Calculated properties

When orthorhombic SrCoNi4As3 (Cmcm) is calculated with PBE, the unit-cell volume (36 atoms) is 545.8 Å³.
We ran r²SCAN on rhombohedral La2RhIr3 (R-3m) and found that its cell volume (hexagonal axes) is 341.1 Å³ and its number of atoms in the cell is 18.
When trigonal Ca2TeI2 (P-3m1) is calculated with r²SCAN+rVV10, the unit cell volume (5 atoms) is 185.2 Å³.
When rhombohedral LuCuO2 (R-3m) is calculated with PBEsol, the unit cell volume (hexagonal axes, 12 atoms) is 172.6 Å³.
We ran SevenNet-0 (machine-learned potential) on rhombohedral InAlO3 (R3c) and found that its volume of the conventional unit cell (hexagonal axes, Z = 6) is 316.8 Å³ and its volume per atom is 10.56 Å³.
We ran r²SCAN+U on monoclinic Cs3Li2Mn2O8 (Cm) and found that its cell volume V is 584.4 Å³ and its number of formula units Z is 2.
We ran PBEsol on orthorhombic sodium aluminum tetrafluoride (NaAlF4) (Cmcm) and found that its unit cell volume (Z = 4) is 287.8 Å³.
We ran r²SCAN on Li2RaSiS4 (I-42m) and found that its volume of the conventional unit cell is 367.5 Å³ and its number of formula units Z is 2.
We ran r²SCAN on monoclinic Cd3SeS2 (Cc) and found that its cell volume V (Z = 4) is 635.5 Å³ and its volume per atom is 26.48 Å³.
We ran r²SCAN on A15 Nb3Sb and found that its unit cell volume (8 atoms) is 147.0 Å³ and its volume per atom is 18.38 Å³.
We ran PET-OMAD-S+D3(BJ) (machine-learned potential) on PbSi4C5 (I-4) and found that its volume of the unit cell (Z = 2) is 226.6 Å³.
When triclinic (H3O)Br·H2O (P-1) is calculated with r²SCAN+rVV10, the unit cell volume (Z = 2) is 169.9 Å³ and the volume per atom is 10.62 Å³.
When orthorhombic BaPdSe (Cmcm) is calculated with r²SCANh, the unit-cell volume is 334.0 Å³ and the number of atoms in the cell is 12.
We ran r²SCAN on rhombohedral HgCd5S4Te2 (R3) and found that its cell volume (hexagonal axes) is 1027 Å³ and its number of atoms in the cell is 36.
We ran PBEsol on tetragonal SrAg2Zn2 (I4/mmm) and found that its unit cell volume (10 atoms) is 209.9 Å³.
We ran SevenNet-l3i5 (machine-learned potential) on In2GaAs3 (P3m1) and found that its conventional cell volume (Z = 2) is 332.7 Å³.